First-principles data

When Ca3MgPt8 [R3m] is calculated with DFT (r2SCAN), the C11 is 246 GPa, the C12 is 112 GPa, the C13 is 101 GPa, the C33 is 261 GPa, the C44 is 56.9 GPa and the C14 is -12.7 GPa. When Ni2PdWGe2 [P4mm, no. 99] is calculated with r²SCAN+rVV10, the calculated band gap is 0.00 eV. We ran DFT (r2SCAN) on Au2AgNb [P4/mmm, no. 123] and found that its calculated band gap with SOC is 0.00 eV. We ran r²SCAN+rVV10 on Fr2GeOS2 [C2/m, no. 12] and found that its atomic volume is 32.0 Å^3/atom. We ran r²SCAN+D3(BJ) on NbAl2KO6 [C2/m, no. 12] and found that its calculated minimum vertical band gap is 3.801 eV. We ran DFT (r2SCAN) on Ca2ZrTiGe2O10 [P-1] and found that its ρ is 4.30 g/cc, its energy above the convex hull of competing phases is 6 meV/atom and its cohesive energy of the solid is 6.06 eV atom⁻¹. We ran PBEsol+DMFT on Al3AgTi2 [P2/m, no. 10] and found that its maximum dynamically screened moment of a d shell in the paramagnetic state is 0.189 μB, its maximum instantaneous local moment of a d shell is 1.664 μB and its quasiparticle mass enhancement is 1.194. We ran r²SCAN+U on RhMnSr2O6 [I4/m, no. 87] and found that its saturation magnetic polarisation J_s is 0.43 T and its degree of spin polarisation at the Fermi energy is -68 %. We ran r²SCAN+rVV10 on Sr4AsI5 [C2/m, no. 12] and found that its ΔE_hull is 11 meV/atom, its cohesive energy of the solid is 3.67 eV atom⁻¹, its ρ is 4.29 g/cc and its E_form (SOC) is -1.842 eV atom⁻¹. We ran r²SCAN + SOC on CdNaSe [P-1, no. 2] and found that its magnitude of the valence-band spin splitting is 0.00 meV, its valence-band spin-splitting strength α_v is 0.00 eV Å, its spin splitting of the conduction band is 0.00 meV and its SOC-induced spin-splitting parameter α (conduction band) is 0.00 eV Å. We ran r²SCAN+rVV10 with HSE06 band edges on a missing O atom in Rb2OHBr [P21/m, no. 11] (under the most favorable growth conditions for the defect) (remark: further charges may be stable) and found that its formation energy E_f of the defect with charge +2 for a Fermi level at the top of the valence band is -2.81 eV, its formation energy E_f of the defect with charge +1 for a Fermi level at the top of the valence band is -0.76 eV and its formation energy E_f of the defect with charge 0 for a Fermi level at the top of the valence band is 0.33 eV. We ran DFT (r2SCAN) on ordered SnAs0.75P0.25 [Pm-3m, no. 221] and found that its calculated band gap is 0.00 eV. When Ga2PdLu [Cmcm, no. 63] is calculated with DFT (r2SCAN), the absorptive part of the interband relative permittivity at 0.5 eV is 39, the absorptive part of the interband relative permittivity at 0.75 eV is 26, the absorptive part of the interband relative permittivity at 1 eV is 26, the absorptive part of the interband relative permittivity at 1.25 eV is 30, the absorptive part of the interband relative permittivity at 1.5 eV is 25 and the absorptive part of the interband relative permittivity at 2 eV is 18. When InPtZr [P-62m, no. 189] is calculated with DFT (r2SCAN), the bulk modulus K is 153 GPa. We ran DFT (r2SCAN) on Bi2LuO4I [P4/mmm, no. 123] (temperature: 300 K) and found that its lattice thermal conductivity κ_L is 4.8 W/(m K), its lattice thermal conductivity κ_l in the absence of isotopic disorder is 4.8 W/(m K), its lattice thermal conductivity at a grain size of 100 nm is 3.7 W/(m K), its thermal diffusivity α (lattice only) is 2.4 mm²/s, its volumetric heat capacity at constant volume is 1.97 MJ/(m³ K) and its heat-capacity-weighted anharmonic linewidth (% of frequency) is 3.5. We ran DFT (r2SCAN) on the VPtO4 (100) surface [I41md, no. 109] and found that its surface ionization potential (IP) is 6.30 eV. We ran PBEsol+U on double perovskite IrMgEu2O6 and found that its static ε_r is 19.8. We ran r²SCAN with HSE06 band edges on a missing P atom in ordered ZnSiAs0.5P1.5 [C2, no. 5] (2b (0 0.74 0.5), allowed μ_i giving the lowest defect E_form) and found that its formation energy E_f of the defect with charge +3 for a Fermi level at the top of the valence band is 1.88 eV, its formation energy E_f of the defect with charge +2 for a Fermi level at the top of the valence band is 1.74 eV, its formation energy E_f of the defect with charge +1 for a Fermi level at the top of the valence band is 1.56 eV, its formation energy E_f of the defect with charge 0 for a Fermi level at the top of the valence band is 2.47 eV, its formation energy E_f of the defect with charge -1 for a Fermi level at the top of the valence band is 3.52 eV and its formation energy E_f of the defect with charge -2 for a Fermi level at the top of the valence band is 5.68 eV. We ran DFT (r2SCAN) on Li4ZrIrO6 [C2] and found that its m_h* (20° from c) is 3.3 m0, its hole effective mass at 20° from the a* axis is 5.2 m0 and its b-axis hole mass m_h,b is 12 m0. When Sr5GeBi2 [Pnma] is calculated with r²SCAN shifted to the HSE06 gap + SOC, the calculated blueshift of the absorption onset from the bandgap is 0.15 eV, the direct-transition absorption onset at α = 10 × 10⁴ cm⁻¹ is 1.34 eV, the absorption coefficient at 589 nm from direct transitions is 39 per μm and the maximum theoretical PV efficiency for a 0.5-micrometer-thick absorber (direct absorption only) is 9.3 %. When CrAuBaTe3 [P21/m, no. 11] is calculated with r²SCAN+rVV10, the Néel point is 104 K, the mean-field transition temperature T_MF is 335 K, the Curie-Weiss temperature θ_CW is 299 K, the magnon bandwidth W is 90 meV and the speed of the fastest magnons is 7.1 km/s. When ordered Cs1.5K0.5NpTe3 [C2/m, no. 12] is calculated with hybrid DFT (HSE06), the calculated band gap is 1.67 eV. We ran DFT (r2SCAN) on tin-119 Mössbauer spectra of SnGa2Ca2 [Cmmm, no. 65] and found that its tin isomer shift referenced to SnO2 or CaSnO3 is 2.13 mm/s, its quadrupole splitting ΔE_Q of Sn is 2.17 mm/s, its principal component of the electric field gradient at the tin site is -26.1 ×10²¹ V/m² and its η of the EFG at Sn is 0.12. We ran r²SCAN with HSE06 band edges on a missing Ge atom in Al2GeSe [I-42d, no. 122] (remark: further charges may be stable) and found that its (2+/0) CTL above the VBM is 0.34 eV, its (2+/0) CTL below the CBM is 1.47 eV, its (0/2-) CTL above the VBM is 1.11 eV and its (0/2-) CTL below the CBM is 0.70 eV. When RuTlCs2I6 [R-3, no. 148] is calculated with r²SCAN+rVV10, the ΔE_hull is 41 meV/atom, the cohesive energy of the solid is 2.82 eV atom⁻¹, the ρ is 5.29 g/cc and the E_form (SOC) is -0.861 eV atom⁻¹. When ZnLaAsN [R3m, no. 160] is calculated with DFT (r2SCAN), the DOS(E_F) is 0.80 per eV per atom. We ran DFT (r2SCAN) on Ag3NiTi8 [P4/mmm, no. 123] and found that its enthalpy of formation is -0.10 eV atom⁻¹. When InNaSi2O6 pyroxene (temperature: 600 K) is calculated with DFT (r2SCAN), the upper cut-off frequency enclosing 50% of the integrated spectral thermal conductivity κ(ω) for 100 nm grains is 115 cm⁻¹ and the upper cut-off frequency enclosing 90% of the integrated spectral thermal conductivity κ(ω) for 100 nm grains is 690 cm⁻¹. We ran vdW-DF3-opt2 on HgPbSTe [Cm, no. 8] and found that its enthalpy of formation is -0.27 eV atom⁻¹. When AgH4F5 [I41/a] is calculated with DFT (r2SCAN), the ΔE_hull is 1 meV/atom, the cohesive energy of the solid is 3.23 eV atom⁻¹ and the ρ is 3.15 g/cc. We ran r²SCAN+rVV10 on the PtGe (001) (Pnma)/HfTe3 (001) (P21/m) interface and found that its work of interfacial separation is 0.81 J m-2, its minimum distance across the interface d_min is 2.71 Å and its V_CPD is -0.42 eV. When Al2MnY6 [P-62m, no. 189] is calculated with DFT (r2SCAN), the DOS(E_F) is 0.59 per eV per atom.